First-principles data

CsMnAs in P4/nmm was studied in r²SCAN+rVV10, where its n-type DOS effective mass equals 0.64 m₀, its effective density of states in the conduction band at 300 K equals 1.3e+19 cm^-3, its E(next same-spin CB) − E(lowest CB) equals 0.00 eV, its effective mass (holes) equals 0.90 m₀, its valence-band density-of-states effective mass equals 3.5 m₀ and its 300 K effective density of valence-band states N_V equals 1.6e+20 cm^-3. Within r2SCAN, Zr4NbNi4P4 in I4/m is found to have an EFG tensor eigenvalue V_zz for P of 1.81 ×10²¹ V/m² and an asymmetry parameter of the electric field gradient at P of 0.60. VCrFe6 in Pm-3 was studied in r2SCAN, where its interband contribution to ε_2 at 0.5 eV equals 52, its interband contribution to ε_2 at 0.75 eV equals 37, its interband contribution to ε_2 at 1 eV equals 33, its interband contribution to ε_2 at 1.25 eV equals 27, its interband contribution to ε_2 at 1.5 eV equals 32 and its interband contribution to ε_2 at 2 eV equals 36. Within r2SCAN, Ni8PtB2 in C2/m is found to have a N(E_F) of 0.79 per eV per atom. Sr2OPo in P4/nmm (+1.5% shear strain between [001] and [110]) was studied in r2SCAN (remark: without LO-TO splitting), where its highest Γ-point phonon frequency equals 383 cm⁻¹. Within r²SCAN+rVV10, ScOI in C2/m (at 600 K) is found to have a phonon frequency below which 50% of the heat is carried of 65 cm⁻¹ and a phonon frequency below which 90% of the heat is carried of 468 cm⁻¹. Measurements on Nb2O5 (phase not stated) find a density of 4.5 g/cm³ and a cohesive energy of 6.79 eV per atom. Nb2O5 in C2/c was studied in r2SCAN, where its ρ equals 4.52 g cm⁻³, its decomposition energy ΔE_d (compound minus competing phases) equals 16 meV per atom and its atomisation energy per atom equals 6.74 eV per atom. Na3AgGeTe4 in P-43n was studied in HSE06, where its calculated minimum vertical gap between the valence and conduction bands equals 1.51 eV.